trigonal Se in P3₁21 / r²SCAN+rVV10 / energy above the ground-state hull: 0.0 meV atom⁻¹ / E_coh per atom: 2.70 eV/atom / density: 4.88 g/cm3 [lab value: cohesive energy = 227 kJ/mol (atomisation energy), density = 4.81 g/cm³ (hexagonal chains, 298 K)]
CeCoFe₂O₆ in Pnn2 / r²SCAN+U / energy above the ground-state hull: 190 meV atom⁻¹ / density: 5.62 g/cm3
AgInCr₄Se₈ in F4̄3m / r2SCAN / energy above the ground-state hull: 0.0 meV atom⁻¹ / E_coh per atom: 3.60 eV/atom / density: 5.63 g/cm3
RaCu₃O₄ in Cmmm / r2SCAN / energy above the ground-state hull: 1 meV atom⁻¹ / E_coh per atom: 4.32 eV/atom / density: 6.31 g/cm3 / formation energy E_f calculated with spin–orbit coupling (SOC): -1.259 eV/atom